Computed values

1. ZnAl (space group P4/nmm): DFT (PBEsol) total spin moment 0.00 μB/formula unit
2. CaMgPt (space group Pnma): DFT (r2SCAN) total spin moment 0.00 μB/formula unit
3. TiAgZn2 (space group Fm-3m): DFT (r2SCAN) total spin moment 0.00 μB/formula unit
4. Ca2PoI2 (space group R-3m): rev-vdW-DF2 total spin moment 0.00 μB/formula unit
5. Rb3Mn2SnF9 (space group P-3m1): r2SCAN+U total spin moment 0.00 μB/formula unit
6. Fe2PtPd3Ir2 (space group Pmmm): DFT (r2SCAN) (remark: another spin order may be lower) total spin moment 9.33 μB/formula unit
7. Lu4PbC2Sb (space group P63/mmc): r2SCAN+rVV10 total spin moment 0.00 μB/formula unit
8. KAu3Sn2 (space group Cmcm): DFT (r2SCAN) total spin moment 0.00 μB/formula unit
9. Ti5Sb (space group Cmmm): DFT (r2SCAN) total spin moment 0.00 μB/formula unit
10. cubic BAs: DFT (r2SCAN) total spin moment 0.00 μB/formula unit
11. ScCr5Sn2C2 (space group I4/mmm): DFT (r2SCAN) (remark: another spin order may be lower) total spin moment 13.26 μB/formula unit
12. Li2MnMo3O8 (space group P63mc): DFT (r2SCAN) (remark: another spin order may be lower) total spin moment 5.00 μB/formula unit
13. Sr8Au2Zn (space group C2/m): DFT (r2SCAN) total spin moment 0.19 μB/formula unit
14. Ti3WC3N (space group Pm-3m): DFT (r2SCAN) total spin moment 0.00 μB/formula unit
15. TaMn3 (space group P3m1): DFT (r2SCAN) total spin moment 0.00 μB/formula unit
16. NiCo3 (space group Pmmm): BLYP (remark: another spin order may be lower) total spin moment 5.41 μB/formula unit
17. Ba3SrIr2O9 (space group P-3m1): DFT (r2SCAN) total spin moment 4.00 μB/formula unit
18. LaFeNb2O7Br (space group P4/mmm): v2-sregTM (remark: another spin order may be lower) total spin moment 4.06 μB/formula unit
19. TiIrCoRu (space group F-43m): DFT (PBEsol) (remark: another spin order may be lower) total spin moment 2.83 μB/formula unit
20. Tl2MgF4 (space group I4/mmm): DFT (r2SCAN) total spin moment 0.00 μB/formula unit
21. Pu3Ga (space group Pm-3m): DFT (r2SCAN) (remark: not the ground state) total spin moment 17.55 μB/formula unit
22. Hf5Ti5Ni4Os6 (space group Pmm2): DFT (r2SCAN) total spin moment 0.00 μB/formula unit
23. Sc3CrN (space group Pm-3m): hybrid DFT (HSE06) (remark: not the ground state) total spin moment 5.74 μB/formula unit
24. CaLuAu2 (space group Fm-3m): DFT (r2SCAN) total spin moment 0.00 μB/formula unit